Calculated properties

Bi3SbO7 (space group P-1), Sb on the Bi site, site 2i at 0.26 0.5 0.88 by DD-RSH-CAM (remark: further charges may be stable) → (2+/0) defect level above the top of the valence band 1.64 eV, (2+/0) defect level below the bottom of the conduction band 2.54 eV
Y3AgCd2 intermetallic (space group P-3m1) by SCAN → electronic DOS in a window of about ±0.2 eV centered on the Fermi energy 0.700 states/eV per atom